Calculated properties

Formula, Symmetry, Theory, Remark, Result
VFeRhIr, "I-4m2, No. 119", DFT-r2SCAN, -, absorption cross section per unit volume of a small sphere in water from 400 to 700 nm 7.5 μm²/μm³; absorption cross section per unit volume of a small sphere in water from 700 to 1350 nm 2.9 μm²/μm³
WO2, Fm-3m, DFT-PBEsol, -, mean density of states in a window of roughly ±0.2 eV centred on E_F 1.407 states/eV per atom; Fermi velocity averaged over the Fermi surface 2.107 10⁵ m/s; ħω_p (directional average) 4.687 eV; direction-averaged ρλ 5.495 10⁻¹⁶ Ω m²
Pr5Ru3Al2, "I213, No. 199", DFT-r2SCAN, -, imaginary dielectric function ε_2 (interband only) at 0.5 eV 53; imaginary dielectric function ε_2 (interband only) at 0.75 eV 41; imaginary dielectric function ε_2 (interband only) at 1 eV 28; imaginary dielectric function ε_2 (interband only) at 1.25 eV 26; imaginary dielectric function ε_2 (interband only) at 1.5 eV 30; imaginary dielectric function ε_2 (interband only) at 2 eV 27
C4H7BrAtNS2, Cc, DFT-PBEsol, doubtful: the cell isn't fully relaxed, orientationally averaged effective hole mass (harmonic average) 2.841 m₀